First-principles data

Compound; Symmetry; Functional; Result
NaTcF5; C2/c; r2SCAN meta-GGA; "unit cell volume 421.4 Å³; number of formula units Z 4"
TaOsIr; Imm2; r2SCAN meta-GGA; unit cell volume (6 atoms) 91.98 Å³
monoclinic Hf2ZrTi3N6; #8; MACE-MPA-0 (machine-learned potential); unit cell volume (Z = 2) 261.3 Å³
rhombohedral In3C; #166; r2SCAN meta-GGA; "unit-cell volume (hexagonal axes) 822.6 Å³; number of formula units Z 9"
tetragonal AgAl3; #139; EAM (force field); "conventional cell volume (8 atoms) 133.7 Å³; volume per atom 16.71 Å³"
BaMoPO6; P312; DFT (PBEsol); cell volume V (Z = 1) 121.6 Å³
orthorhombic K4PdP2Br2; #46; r2SCAN+rVV10; "volume of the unit cell (36 atoms) 1107 Å³; volume per atom 30.74 Å³"
monoclinic Ir2Sb5As; #12; r2SCAN meta-GGA; "conventional cell volume 780.2 Å³; number of atoms in the cell 32; volume per atom 24.38 Å³"
LiH3N3C3S3Cl; R3m; DFT (PBEsol); volume of the unit cell (hexagonal axes, Z = 3) 677.8 Å³
tetragonal NbPd2Al; #123; r2SCAN meta-GGA; unit cell volume (Z = 1) 60.35 Å³
tetragonal Ni2AuGa; #123; HSE06 hybrid DFT; volume of the conventional unit cell (Z = 1) 51.85 Å³
monoclinic BaSnS2; #14; rev-vdW-DF2; "unit-cell volume 462.2 Å³; number of atoms in the cell 16"
monoclinic CaPb2WO6; #12; r2SCAN meta-GGA; "conventional cell volume 284.1 Å³; number of formula units Z 2; volume per atom 14.20 Å³"
chalcopyrite LiInTe2; I-42d; HSE06 hybrid DFT; "volume of the unit cell 535.5 Å³; number of formula units Z 4"
NaCa2LaO4; P2/m; r2SCAN meta-GGA; unit cell volume (8 atoms) 117.6 Å³
orthorhombic CoNi2Te2; #72; DFT (PBEsol); "volume of the conventional unit cell 313.8 Å³; number of atoms in the cell 20"